{"compound": "Pb2ZnSn3Se6", "space_group": "C2/m", "method": "MACE-MPA-0 (machine-learned potential)", "lowest zone-centre optic mode frequency (negative when imaginary) [1/cm]": -85.01}
{"compound": "Cs2Rb2Cu2PAs", "space_group": "Pm", "method": "LDA", "harmonic average of the effective mass of holes over crystal directions [m_e]": 0.971}
{"compound": "ZrS0.75Se2.25", "space_group": "P2_1/m", "system": "substitutionally disordered alloy", "method": "r2SCAN+rVV10", "E_form [eV atom⁻¹]": -1.28}
{"compound": "Tl2Te3", "space_group": "C2/c", "system": "electrons", "method": "HSE06 + SOC", "Seebeck coefficient S at T = 600 K and doping concentration 1e+18 cm⁻³ [μV K⁻¹]": -507, "Seebeck coefficient S at T = 600 K and doping concentration 1e+19 cm⁻³ [μV K⁻¹]": -317, "Seebeck coefficient S at T = 600 K and doping concentration 1e+20 cm⁻³ [μV K⁻¹]": -167, "Seebeck coefficient S at T = 600 K and doping concentration 1e+21 cm⁻³ [μV K⁻¹]": -57}
{"compound": "Au8AlSn2", "space_group": "C2/m", "method": "r2SCAN", "mean Bader charge on gold atoms [e]": -0.45, "mean Bader charge on aluminum atoms [e]": 2.00, "mean Bader charge on tin atoms [e]": 0.81}
{"compound": "Ti2SnO6", "space_group": "P2_1/c", "method": "r2SCAN+rVV10", "mass per unit volume [g/cm³]": 5.32, "energy relative to competing phases [meV atom⁻¹]": 11, "cohesive energy of the solid [eV atom⁻¹]": 6.27}
{"compound": "Li7CuSi2", "space_group": "Pnma", "method": "r2SCAN", "closest Cu–Si contact distance [Å]": 2.29, "NN Li–Li separation [Å]": 2.52, "closest Li–Si contact distance [Å]": 2.58}
{"compound": "NiGaCr4S8", "space_group": "F-43m", "system": "at T = 300 K", "method": "r2SCAN", "cubic-to-harmonic force ratio in percent at classical thermal displacements": 17, "four-phonon scattering as a percentage of all scattering of heat-carrying phonons": 6, "off-diagonal contribution to lattice thermal conductivity in percent": 1}
{"compound": "W3Co/amorphous ZrO2 stack", "method": "r2SCAN", "remark": "a learned potential made the glass; this method failed a lab check: effective work function on HfO₂", "effective gate work function φ_m,eff [eV]": 4.121}
{"compound": "TiAl3-type TaNi3", "system": "at T = 300 K", "method": "r2SCAN", "median mean free path of heat carriers [nm]": 25, "median group velocity of heat-carrying phonons [km s⁻¹]": 2.6, "median phonon lifetime (heat-carrying modes) [ps]": 10}
{"compound": "FeCoNi2", "space_group": "P4/mmm", "system": "neutral Co vacancy, 32-atom cell, from the pure elements", "method": "PET-OMat-S (machine-learned potential)", "formation energy [eV]": 1.59}
{"compound": "K2GeI2Cl2", "space_group": "I4/mmm", "method": "r2SCAN+rVV10", "mean Bader charge on potassium atoms [e]": 0.86, "mean Bader charge on germanium atoms [e]": 1.03, "mean Bader charge on iodine atoms [e]": -0.67, "mean Bader charge on chlorine atoms [e]": -0.71}
{"compound": "TaRh2Zn", "space_group": "I4/mmm", "method": "r2SCAN", "R(450 nm) [%]": 48, "R(550 nm) [%]": 42, "R(633 nm) [%]": 45, "R(650 nm) [%]": 46}
{"compound": "CuSc2Te2F4", "space_group": "Pmm2", "method": "r2SCAN+rVV10", "mass per unit volume [g/cm³]": 4.38, "energy relative to competing phases [meV atom⁻¹]": 47, "cohesive energy of the solid [eV atom⁻¹]": 5.12, "N(E_F) [per eV per atom]": 0.18}
{"compound": "AgCrF6", "space_group": "P-1", "method": "r2SCAN+U and HSE06", "maximum polar-mode LO frequency ω_LO [1/cm]": 746}
{"compound": "LiAc2Pt4Si3", "space_group": "P-4m2", "method": "r2SCAN", "Ac 6d partial density of states at the Fermi level per eV per Ac atom": 0.68, "Ac 5f partial density of states at the Fermi level per eV per Ac atom": 0.11, "Pt 5d partial density of states at the Fermi level per eV per Pt atom": 0.31, "Si 3p partial density of states at the Fermi level per eV per Si atom": 0.45}
{"compound": "KTlAgBr5", "space_group": "C2/c", "method": "r2SCAN+rVV10", "energy above hull (E_hull) [meV atom⁻¹]": 42, "cohesive energy of the solid [eV atom⁻¹]": 2.61, "mass per unit volume [g/cm³]": 4.62, "SOC-corrected formation energy [eV atom⁻¹]": -0.867}
{"compound": "Hf5MoAl2", "space_group": "R-3m", "method": "r2SCAN", "cell volume per atom [Å3/atom]": 19.5}
{"compound": "Be2ZnH6", "space_group": "Ibam", "method": "r2SCAN", "electron effective mass m* [m_e]": 0.58}
{"compound": "Zr8Pd3Zn", "space_group": "P4/mmm", "method": "r2SCAN", "absorption cross section per unit volume of a small sphere in water from 400 to 700 nm [μm²/μm³]": 13, "absorption cross section per unit volume of a small sphere in water from 700 to 1350 nm [μm²/μm³]": 4.0}
{"compound": "HfTeH2", "space_group": "R3m", "method": "PET-OMAD-S (machine-learned potential)", "remark": "without LO-TO splitting", "ω_max(Γ) [1/cm]": 1337}
{"compound": "Li4Sn2Se3STe2", "space_group": "P1", "method": "PBEsol", "remark": "doubtful", "cell volume per atom [Å3/atom]": 26.6}
{"compound": "C6H6CoN8O4", "space_group": "C2/c", "method": "r2SCAN+rVV10", "energy above hull (E_hull) [meV atom⁻¹]": 276, "cohesive energy of the solid [eV atom⁻¹]": 4.85, "mass per unit volume [g/cm³]": 2.17}
{"compound": "HfVO4", "space_group": "I-4m2", "system": "keeping the HfSnO4 lattice", "method": "r2SCAN+rVV10", "electronic DOS in a window of about ±0.2 eV centered on the Fermi energy [states/eV per atom]": 0.661, "degree of spin polarisation around E_F [%]": 100, "maximum spin magnetic moment on a single atom [Bohr magnetons]": 1.166}
{"compound": "SrLu2S4", "space_group": "Pnma", "method": "r2SCAN shifted to the HSE06 gap", "calculated onset energy in excess of the band gap E_g [eV]": 0.89, "direct absorption edge (α = 10 μm⁻¹) [eV]": 4.19, "coefficient of direct absorption for 589 nm light [per μm]": 0.00, "ideal solar cell efficiency for a 0.5 μm thick absorber with direct absorption only [%]": 1.4}
{"compound": "Nb4MoAl", "space_group": "P4/mmm", "method": "r2SCAN", "bulk resistivity at room temperature [micro-ohm cm]": 22.8}
{"compound": "CaZn2P2", "space_group": "P-3m1", "method": "LAK", "calculated lowest direct bandgap [eV]": 1.78}
{"compound": "La4Zn2Ga", "space_group": "R-3m", "method": "r2SCAN", "electric field gradient V_zz at Zn [×10²¹ V/m²]": -0.04, "(V_xx − V_yy)/V_zz at the Zn site": 0.00, "unsigned quadrupole coupling constant (QCC) of Zn [MHz]": 0.126, "position of the highest-frequency peak in the zinc NQR spectrum [MHz]": 0.038, "electric field gradient V_zz at Ga [×10²¹ V/m²]": -1.94, "(V_xx − V_yy)/V_zz at the Ga site": 0.00}
{"compound": "TiNbGe", "space_group": "I4/mmm", "method": "PET-OMat-S (machine-learned potential)", "remark": "without LO-TO splitting", "ω_max(Γ) [1/cm]": 301}
{"compound": "CaGd2Po4", "space_group": "P2/m", "method": "r2SCAN+rVV10", "ΔE to next VB (same spin) [eV]": 0.00}
{"compound": "Sc2W3Si4", "space_group": "Pnma", "method": "r2SCAN", "cell volume per atom [Å3/atom]": 15.5}
{"compound": "Na3VOS3", "space_group": "Cmc2_1", "method": "r2SCAN", "unsigned quadrupole coupling constant (QCC) of O [MHz]": 0.278, "position of the highest-frequency peak in the oxygen NQR spectrum [MHz]": 0.078}